r2SCAN meta-GGA gives Pd3Au4Bi (space group Immm) a CIELAB lightness L* of 80, an a* coordinate in CIELAB color space of 0.00, a b* of 3 and a chroma in the CIE L*a*b* colour space of 3.
r2SCAN meta-GGA predicts that Ca4AgCd3 (space group R-3m) has a CIELAB lightness L* of 71, an a* coordinate in CIELAB color space of 3, a b* of -7 and a chroma in the CIE L*a*b* colour space of 7.